Computed values

[r²SCAN] NaGeB3 (Pm): unit-cell volume = 369.9 Å³, number of formula units Z = 6
[GGA-PBEsol] PbGa2Mn5 (I-4m2) (remark: not the ground state): cell volume V = 220.1 Å³, number of formula units Z = 2, volume per atom = 13.76 Å³
[PET-OMat-S (machine-learned potential)] PbAg2STe2 (Cmc21): volume of the unit cell (24 atoms) = 771.9 Å³
[r²SCAN] SnCu2SeS2 (Cmc21): cell volume V (Z = 4) = 505.0 Å³
[PET-OMat-S (machine-learned potential)] wolframite InTaO4 (P2/c): conventional cell volume (12 atoms) = 150.3 Å³
[GGA-PBEsol] Pb2AuZr (P4/nmm): unit cell volume = 182.3 Å³, number of atoms in the cell = 8
[r²SCAN] MgCu2GeSe4 (I-4): volume of the unit cell = 362.2 Å³, number of atoms in the cell = 16, volume per atom = 22.64 Å³
[r²SCAN] EuRhAlH (P4/nmm): volume of the unit cell (8 atoms) = 135.3 Å³
[r²SCAN] AlCuPtZr (F-43m): unit cell volume = 254.3 Å³, number of formula units Z = 4
[r2SCAN0] LuBa26O26N (Fm-3m): cell volume V = 4476 Å³, number of formula units Z = 4, volume per atom = 20.72 Å³
[r²SCAN] Fe3CoB2 (Cmcm): volume of the unit cell (24 atoms) = 215.5 Å³, volume per atom = 8.980 Å³
[r²SCAN] zinc-blende Sn0.5Ge0.5: unit-cell volume (8 atoms) = 229.1 Å³
[r²SCAN] W2Ru5 (R-3m): unit-cell volume (hexagonal axes, 21 atoms) = 300.0 Å³
[HSE06+D3] TiP-type MoC: unit cell volume (Z = 4) = 79.76 Å³
[LDA] Ni2MoW (P4/mmm): cell volume V = 50.10 Å³, number of formula units Z = 1
[LDA] Sn (Fm-3m): volume of the conventional unit cell (4 atoms) = 105.2 Å³
[r2SCAN+U] Sr2Fe2F10·H2O (Cmce): volume of the unit cell = 1678 Å³, number of atoms in the cell = 136, volume per atom = 12.34 Å³
[MACE-MPA-0 (machine-learned potential)] NbTaY2O8 (P2): unit cell volume = 152.6 Å³, number of atoms in the cell = 12
[RPBE+U] TiZrZn2O6 (C2/m): unit cell volume = 264.9 Å³, number of formula units Z = 2
[Stillinger-Weber (force field)] Cd4HgSeTe4 (R3m): cell volume V (hexagonal axes, 30 atoms) = 978.1 Å³
[r²SCAN] GdTh5 (Cmmm): volume of the conventional unit cell (Z = 2) = 385.8 Å³, volume per atom = 32.15 Å³
[r²SCAN] Ga4AlIn5P4Sb6 (Cm): volume of the unit cell = 1127 Å³, number of atoms in the cell = 40
[GGA-PBEsol] Zn5Se4Te (I-4m2): unit cell volume = 469.3 Å³, number of formula units Z = 2
[r²SCAN] Y2Ge2O7 (C2/m): cell volume = 310.0 Å³, number of formula units Z = 2
[rev-vdW-DF2] rutile ZnF2: conventional cell volume (6 atoms) = 71.22 Å³
[r²SCAN] Cs4CaHg3F12 (Im-3m): cell volume (Z = 2) = 762.4 Å³, volume per atom = 19.06 Å³
[optPBE-vdW] La2NAs (P4/nmm): unit-cell volume = 202.4 Å³, number of formula units Z = 2, volume per atom = 25.30 Å³
[HISS] Zr6CBi (R-3): cell volume V (hexagonal axes, Z = 3) = 509.7 Å³
[HSE06] CuTi6Te2 (P-62m): unit cell volume = 156.3 Å³, number of atoms in the cell = 9
[r2SCAN+rVV10] Am2RbSbS8 (Cm): unit cell volume (Z = 2) = 612.0 Å³
[HSE12s] RhTa4Si (I422): unit-cell volume (12 atoms) = 197.7 Å³
[PET-MAD-S 1.6 (machine-learned potential)] BaSrCd4P4 (C2/m): volume of the unit cell = 498.1 Å³, number of formula units Z = 2, volume per atom = 24.90 Å³